When InGaAs$_{2}$(110) with an Er$_{3}$Si$_{5}$ overlayer is calculated with r²SCAN with HSE06 band edges (remark: this method failed a lab check: a barrier's change between two contacts on one III–V crystal; this method failed a lab check: a barrier's change between two nitrides or other such compounds on Si or Ge; 4f levels left out), the n-SBH is -0.27 eV and the p-SBH is 0.79 eV.
When 6H-SiC(000$\bar{1}$) with a TaAl$_{3}$ overlayer is calculated with r²SCAN with HSE06 band edges (remark: this method failed its lab check), the n-SBH is 1.93 eV and the p-SBH is 0.98 eV.
We ran r²SCAN with HSE06 band edges on Si(001) with an Ir$_{2}$Si overlayer, with C segregation (remark: this method failed its lab check) and found that its n-SBH is 0.71 eV and its p-SBH is 0.41 eV.
When ZnO(0001) with an Y$_{2}$In overlayer is calculated with r²SCAN with HSE06 band edges (remark: this method failed its lab check), the n-SBH is -0.11 eV and the p-SBH is 2.61 eV.
When Tl(0001) on YF3(111) (β-YF3 structure) is calculated with r²SCAN+rVV10 with HSE06 band edges, the n-SBH is 3.62 eV.
We ran r²SCAN+rVV10 with HSE06 band edges on MoSSe monolayer (S side down) on a Ni(100) electrode (remark: this method failed a lab check: a barrier's change between two contacts, against spectra) and found that its n-SBH is 0.676 eV and its p-SBH is 1.271 eV.
When a ZrRu(110) (Pm$\bar{3}$m) contact on Si$_{3}$N$_{4}$(10$\bar{1}$0) (P6$_{3}$/m) is calculated with r²SCAN+rVV10 with HSE06 band edges (remark: this method failed a lab check: a barrier's change between two metals on one substrate), the n-SBH is 3.46 eV and the p-SBH is 2.33 eV.
We ran r²SCAN+rVV10 with HSE06 band edges on SnSe monolayer on a NbN(100) electrode (remark: the sheet didn't stay whole; this method failed a lab check: a barrier's change between two contacts, against spectra) and found that its n-SBH is 0.20 eV and its p-SBH is 1.345 eV.